At the r2SCAN+U+rVV10 level, FeBaCl₄ [I4₁22] shows an electron mass (in the ab plane) of 35 m_e.